| compound | space group | functional | unit cell volume (hexagonal axes) [Å³] | number of atoms in the cell | volume per atom [Å³] |
|---|---|---|---|---|---|
| KPb₄Pt₃ | R3̄m | r2SCAN | 1460 | 48 | 30.41 |